r2SCAN+DMFT at 600 K with no U on the anions gives GaVO3 (R-3) a photon energy at α = 5 × 10⁴ cm⁻¹ for an insulator in DMFT of 1.0 eV, a solar absorptance αs of a 200 nm thick film (DMFT) of 58.8 %, a DMFT-calculated linear absorption coefficient for 633 nm light of 4.3 per μm and a R(633 nm) from DMFT of 15 %.